Simulation summary

At the r2SCAN meta-GGA level, AlB2-type TaB₂ [P6/mmm] shows a r2SCAN full-QHA average linear CTE at 300 K of 7.5 10⁻⁶/K and a fraction of the positive contribution to thermal expansion canceled by modes with negative Grüneisen parameters at 300 K (r2SCAN) of 0.00 %. Experiment gives TaB2 (P6/mmm) a linear thermal expansion coefficient of 8.2 10⁻⁶/K. According to r2SCAN meta-GGA, Be2SiO4 [I-42d] has a r2SCAN full-QHA average linear CTE at 300 K of 3.9 10⁻⁶/K, a fraction of the positive contribution to thermal expansion canceled by modes with negative Grüneisen parameters at 300 K (r2SCAN) of 1 % and a ratio of lattice thermal conductivity to coefficient of linear thermal expansion at 300 K (r2SCAN) of 22.33 MW/m. Measurements on Be2SiO4 (phenacite, R-3) find a linear thermal expansion coefficient of 6.4 10⁻⁶/K. According to r2SCAN meta-GGA, frankdicksonite (BaF₂) has a r2SCAN full-QHA average linear CTE at 300 K of 19.9 10⁻⁶/K and a fraction of the positive contribution to thermal expansion canceled by modes with negative Grüneisen parameters at 300 K (r2SCAN) of 0.00 %. According to r²SCAN+rVV10, Y₅BiTe₅ [C2/m] has a r2SCAN full-QHA average linear CTE at 300 K of 11.4 10⁻⁶/K and a fraction of the positive contribution to thermal expansion canceled by modes with negative Grüneisen parameters at 300 K (r2SCAN) of 0.00 %.